Simulation summary

We ran r2SCAN on Ti6C4P (Cmcm) and found that its permittivity at 633 nm (ε1) is 6.9 and its permittivity at 633 nm (ε2) is 19.